r2SCAN with spin–orbit coupling predicts that holes in tetragonal Nb₃B₂ (space group #127) (remark: The undoped crystal's own electrons and holes change the coefficient by 10 μV/K or more up to 10²¹ per cm³ at 300 K, up to 10²¹ at 600 K and up to 10²¹ at 900 K, and the second set's often at heavier doping and lower temperature too. Those values hang on the overlap, and on giving electrons and holes the same relaxation time. r2SCAN can close a real gap) has a max. power factor/τ (T = 300 K) of 1.2 ×10¹⁰ W/(m K² s), a max. power factor/τ (T = 600 K) of 2.9 ×10¹⁰ W/(m K² s) and a max. power factor/τ (T = 900 K) of 4.7 ×10¹⁰ W/(m K² s). r2SCAN with spin–orbit coupling predicts that holes in tetragonal SrCaCr₂O₈ (space group #119) (remark: The holes are so heavy that they may hop rather than move in bands, which the calculation assumes) has a max. power factor/τ (T = 300 K) of 18 ×10¹⁰ W/(m K² s), a max. power factor/τ (T = 600 K) of 35 ×10¹⁰ W/(m K² s) and a max. power factor/τ (T = 900 K) of 39 ×10¹⁰ W/(m K² s). r2SCAN with spin–orbit coupling predicts that electrons in tetragonal Zn₂OSe (space group #122) has a max. power factor/τ (T = 300 K) of 1.5 ×10¹⁰ W/(m K² s), a max. power factor/τ (T = 600 K) of 4.0 ×10¹⁰ W/(m K² s) and a max. power factor/τ (T = 900 K) of 7.2 ×10¹⁰ W/(m K² s). r2SCAN with spin–orbit coupling gives electrons in CaAl4O7 (space group C2/c) a max. power factor/τ (T = 300 K) of 2.8 ×10¹⁰ W/(m K² s), a max. power factor/τ (T = 600 K) of 7.7 ×10¹⁰ W/(m K² s) and a max. power factor/τ (T = 900 K) of 14 ×10¹⁰ W/(m K² s). r2SCAN with spin–orbit coupling predicts that holes in monoclinic YAl₃O₆ (space group #15) has a max. power factor/τ (T = 300 K) of 9.7 ×10¹⁰ W/(m K² s), a max. power factor/τ (T = 600 K) of 17 ×10¹⁰ W/(m K² s) and a max. power factor/τ (T = 900 K) of 20 ×10¹⁰ W/(m K² s). HSE06 with spin–orbit coupling predicts that electrons in tetragonal Ba₄Ti₃O₁₀ (space group #139) has a max. power factor/τ (T = 300 K) of 8.0 ×10¹⁰ W/(m K² s), a max. power factor/τ (T = 600 K) of 17 ×10¹⁰ W/(m K² s) and a max. power factor/τ (T = 900 K) of 29 ×10¹⁰ W/(m K² s). HSE06 with spin–orbit coupling predicts that electrons in Sr6CaZr(BO3)6 (space group R-3) (remark: The electrons are so heavy that they may hop rather than move in bands, which the calculation assumes) has a max. power factor/τ (T = 300 K) of 3.5 ×10¹⁰ W/(m K² s), a max. power factor/τ (T = 600 K) of 2.8 ×10¹⁰ W/(m K² s) and a max. power factor/τ (T = 900 K) of 2.1 ×10¹⁰ W/(m K² s). HSE06 with spin–orbit coupling gives holes in tetragonal ThNI (space group #129) a max. power factor/τ (T = 300 K) of 6.1 ×10¹⁰ W/(m K² s), a max. power factor/τ (T = 600 K) of 22 ×10¹⁰ W/(m K² s) and a max. power factor/τ (T = 900 K) of 39 ×10¹⁰ W/(m K² s). HSE06 with spin–orbit coupling gives electrons in Mg6CdZnO8 (space group P4/mmm) a max. power factor/τ (T = 300 K) of 2.3 ×10¹⁰ W/(m K² s), a max. power factor/τ (T = 600 K) of 6.3 ×10¹⁰ W/(m K² s) and a max. power factor/τ (T = 900 K) of 11 ×10¹⁰ W/(m K² s). r2SCAN with spin–orbit coupling gives holes in orthorhombic In₄As₃P (space group #25) (remark: The undoped crystal's own electrons and holes change the coefficient by 10 μV/K or more up to 10¹⁸ per cm³ at 600 K and up to 10¹⁹ at 900 K, and the second set's often at heavier doping and lower temperature too. Those values, of which some even have their sign reversed, hang on the gap, and on giving electrons and holes the same relaxation time. r2SCAN usually makes a gap too narrow. HSE06 gives these bands a gap of 0.59 eV) a max. power factor/τ (T = 300 K) of 8.1 ×10¹⁰ W/(m K² s) and a max. power factor/τ (T = 900 K) of 53 ×10¹⁰ W/(m K² s). r2SCAN with spin–orbit coupling gives electrons in Ag2GeO3 (space group P212121) (remark: The undoped crystal's own electrons and holes change the coefficient by 10 μV/K or more up to 10¹⁸ per cm³ at 600 K and up to 10¹⁹ at 900 K, and the second set's often at heavier doping and lower temperature too. Those values hang on the gap, and on giving electrons and holes the same relaxation time. r2SCAN usually makes a gap too narrow. HSE06 gives these bands a gap of 1.29 eV) a max. power factor/τ (T = 600 K) of 9.0 ×10¹⁰ W/(m K² s) and a max. power factor/τ (T = 900 K) of 15 ×10¹⁰ W/(m K² s). HSE06 with spin–orbit coupling predicts that electrons in Zn5Te4S (space group Imm2) has a max. power factor/τ (T = 300 K) of 2.3 ×10¹⁰ W/(m K² s), a max. power factor/τ (T = 600 K) of 8.2 ×10¹⁰ W/(m K² s) and a max. power factor/τ (T = 900 K) of 16 ×10¹⁰ W/(m K² s).